r2SCAN meta-GGA gives lanthanum manganese boride (LaMn2B6) (Immm) (remark: metallic, and in good metals electrons carry most of the heat) a bulk over shear modulus of 1.08, a longitudinal sound speed of 8.46 km/s, a transverse sound speed of 5.44 km/s, a mean sound speed of 5.98 km/s, a Debye temperature of 835 K and a minimum lattice thermal conductivity of 2.4 W/(m K).